First-principles data

Ir2Bi4O11 (space group P-1), Ir-193 Moessbauer spectrometry; DFT (r2SCAN); mean isomer shift against Ir metal -0.23 mm/s
TaIr2 (space group Cmmm), 193Ir Mössbauer spectrum; DFT (r2SCAN); mean isomer shift against Ir metal 0.53 mm/s
CuIrS2 (space group P1), 193Ir Mössbauer spectrum; DFT (r2SCAN); mean isomer shift against Ir metal -0.71 mm/s
Ir2TaZr (space group Amm2), Ir-193 Moessbauer spectrometry; DFT (r2SCAN); mean isomer shift against Ir metal 1.60 mm/s